DFT results

* TlAgTe(101) (Pnma)/OsAl2(101) (I4/mmm) stack: r²SCAN+rVV10 work of separation per unit area 1.52 J/m2, shortest interatomic distance across the interface 2.64 Å, interfacial dipole -0.79 eV
* Fm-3m SrO(100) on P41212 TeO2(100): r²SCAN+rVV10 work of separation per unit area 0.920 J/m2, shortest interatomic distance across the interface 1.92 Å, interfacial dipole -1.42 eV
* P63mc InN(11-20) on C2/c V2Se9(110): r²SCAN+rVV10 work of separation per unit area 1.11 J/m2, shortest interatomic distance across the interface 1.80 Å, interfacial dipole -0.262 eV
* BaSiO3(001) (P2_12_12_1)/SrCu2O2(100) (I4_1/amd) stack: r²SCAN+rVV10 work of separation per unit area 0.92 J/m2, shortest interatomic distance across the interface 1.86 Å, interfacial dipole -0.89 eV
* Sb2Te3(0001) (R-3m)/CaPdF6(01-12) (R-3) stack: r²SCAN+rVV10 work of separation per unit area 0.289 J/m2, shortest interatomic distance across the interface 2.75 Å, interfacial dipole -1.20 eV
* Pm-3m TmTl(111) on Fm-3m Ag(111): r²SCAN+rVV10 work of separation per unit area 1.79 J/m2, shortest interatomic distance across the interface 2.75 Å, work function difference (TmTl minus Ag) -0.229 eV
* Pd(110) (Fm-3m)/BAs(110) (F-43m) stack: r²SCAN+rVV10 (remark: this method failed a lab check: work of separation) work of separation per unit area 2.75 J/m2
* film of La(001) on TiAl-terminated Ti3AlC(001): r²SCAN+rVV10 interface separation energy 2.07 J/m2, min(W_sep, 2γ_metal) 1.68 J/m2, wetting angle θ 0 °, interlayer distance at the interface 2.46 Å
* ZrN(100) (Fm-3m)/HfRu(100) (Pm-3m) stack: r²SCAN+rVV10 work of separation per unit area 5.33 J/m2, shortest interatomic distance across the interface 2.12 Å, work function difference (ZrN minus HfRu) -1.92 eV
* Sn(100) on OsB2(110) (ruthenium diboride structure): r²SCAN+rVV10 interface separation energy 1.82 J/m2, min(W_sep, 2γ_metal) 1.19 J/m2, wetting angle θ 0 °, interlayer distance at the interface 2.26 Å
* IrO2(100) (P4_2/mnm)/LaCuO3(10-14) (R-3c) stack: r²SCAN+rVV10 work of separation per unit area 3.23 J/m2, shortest interatomic distance across the interface 1.89 Å, work function difference (IrO2 minus LaCuO3) 0.21 eV
* F-43m CdTe(110) on Pnnm FeAs2(010): r²SCAN+rVV10 work of separation per unit area 0.56 J/m2, shortest interatomic distance across the interface 2.59 Å, interfacial dipole -0.41 eV
* RbBr(110) (Fm-3m)/La2O3(110) (Ia-3) stack: r²SCAN+rVV10 work of separation per unit area 0.435 J/m2, shortest interatomic distance across the interface 2.78 Å, interfacial dipole 0.468 eV
* AlP(110) (F-43m)/InGaP2(100) (P-4m2) [zincblende (110)] stack, fit 2: r²SCAN+rVV10 work of separation per unit interface area 2.06 J/m2, shortest interatomic distance across the interface 2.37 Å, interfacial dipole -0.14 eV
* NbN(100) (Fm-3m)/Sn(100) (I4_1/amd) stack: r²SCAN+rVV10 work of separation per unit area 1.13 J/m2, shortest interatomic distance across the interface 3.02 Å, work function difference (NbN minus Sn) -0.91 eV
* Ru(0001) on PbWO4(001) (scheelite structure): r²SCAN+rVV10 (remark: this method failed a lab check: a work of adhesion's change between two substrates) interface separation energy 1.10 J/m2, min(W_sep, 2γ_metal) 1.10 J/m2, wetting angle θ 131 °
* TaB(010) (Cmcm)/As2Te3(100) (C2/m) stack: r²SCAN+rVV10 (remark: this method failed a lab check: work of separation) work of separation per unit area 3.24 J/m2
* YSi2(10-11) (P6/mmm)/NaBr(100) (Fm-3m) stack: r²SCAN+rVV10 (remark: this method failed a lab check: work of separation) work of separation per unit area 0.307 J/m2
* BaPd(010) (Cmcm)/TlSbTe2(10-14) (R-3m) stack: r²SCAN+rVV10 (remark: this method failed a lab check: work of separation) work of separation per unit area 0.92 J/m2
* CrO2(110) (P4_2/mnm)/TiC(100) (Fm-3m) stack: r²SCAN+rVV10 work of separation per unit area 3.19 J/m2, shortest interatomic distance across the interface 1.39 Å, work function difference (CrO2 minus TiC) 1.47 eV
* Al(100) (Fm-3m)/SrZrO3(010) (Pnma) stack, fit 3: r²SCAN+rVV10 (remark: this method failed a lab check: work of separation) work of separation per unit area 1.27 J/m2
* Pnma Sb2S3(100) on P42/mnm CoF2(100): r²SCAN+rVV10 work of separation per unit area 0.363 J/m2, shortest interatomic distance across the interface 2.41 Å, interfacial dipole -1.25 eV
* Fd-3m TiW(100) [bcc (100)] on Fm-3m NbN(100): r²SCAN+rVV10 work of separation per unit area 5.29 J/m2, shortest interatomic distance across the interface 2.04 Å, work function difference (TiW minus NbN) 0.712 eV
* Ag(001) on SrO(001) (rock salt structure): r²SCAN+rVV10 (remark: this method failed a lab check: a work of adhesion's change between two substrates) interface separation energy 0.720 J/m2, min(W_sep, 2γ_metal) 0.716 J/m2, wetting angle θ 117 °